Calculated properties

With PBEsol, we obtain for NbTa3C4 (Pm-3m, no. 221) a ΔHf of -0.67 eV per atom.
Calculations on GdBC (P-6m2, no. 187) with PBE yield a ΔHf of -0.27 eV per atom.